InN3 [I4/mcm]; r2SCAN meta-GGA; conventional cell volume: 267.7 Å³; number of formula units Z: 4
Sr2HfPt4Ga3 [P-4m2]; DFT (PBEsol); unit-cell volume: 198.0 Å³; number of atoms in the cell: 10
Rb2KNpO4 [C2/m]; r2SCAN meta-GGA; cell volume V (Z = 2): 294.7 Å³
CaFeHf2N4 [Cmcm]; r2SCAN meta-GGA; unit cell volume (32 atoms): 393.3 Å³
ScTiRe4 [F-43m]; MACE-MPA-0 (machine-learned potential); volume of the conventional unit cell (24 atoms): 405.8 Å³; volume per atom: 16.91 Å³
MgLuYAl [F-43m]; DFT-LDA; volume of the unit cell (Z = 4): 357.9 Å³
AsSeCl [P3m1]; HSE06+D3; volume of the unit cell (Z = 1): 72.86 Å³
Ge5Si3 [R3m]; MS0; unit cell volume (hexagonal axes): 515.8 Å³; number of formula units Z: 3
Ni2In3 [P-3m1]; DFT (PBEsol); unit cell volume (5 atoms): 86.64 Å³
PbZrNAs [P3m1]; DFT (PBE); unit cell volume: 92.42 Å³; number of formula units Z: 1
ScGaP2O8 [P-4]; PET-OMAD-S (machine-learned potential); conventional cell volume (Z = 1): 206.9 Å³
C18H4F4N4S4 [P-1]; rVV10; cell volume (Z = 1): 406.9 Å³
Be2MgHgSe4 [I-4]; r2SCAN meta-GGA; unit-cell volume (16 atoms): 348.9 Å³
Fe4CoPd3 [P4/mmm]; HSE06 hybrid DFT (remark: doubtful: it relaxed to a cell whose proportions differ from the given one's by over 8%); cell volume V (8 atoms): 110.6 Å³
GaSc3O6 [R-3]; DFT (PBE); unit-cell volume (hexagonal axes, Z = 3): 358.7 Å³
TlScTe2 [R-3m]; r²SCAN+rVV10; unit-cell volume (hexagonal axes): 373.3 Å³; number of formula units Z: 3
PtMn [P4/mmm]; DFT (PBE) (remark: not the ground state); cell volume: 30.25 Å³; number of atoms in the cell: 2; volume per atom: 15.13 Å³
CoNi2Si6 [P-3m1]; PET-OMat-S (machine-learned potential); unit cell volume (9 atoms): 117.5 Å³
B2 RhIn; DFT (PBE); cell volume V: 33.80 Å³; number of atoms in the cell: 2
ZrMoP [P-62m]; DFT (PBEsol); volume of the unit cell: 140.3 Å³; number of atoms in the cell: 9; volume per atom: 15.59 Å³
K2NaScF6 [I4/m]; r2SCAN meta-GGA; unit cell volume: 298.7 Å³; number of atoms in the cell: 20
6H-ZnS [P63mc]; Stillinger-Weber (force field); volume of the conventional unit cell (Z = 6): 237.0 Å³
Hg5As2I4 [P21]; r²SCAN+rVV10; cell volume V (Z = 2): 750.6 Å³
Li5H4F [R-3m]; r2SCAN meta-GGA; volume of the conventional unit cell (hexagonal axes, 30 atoms): 241.0 Å³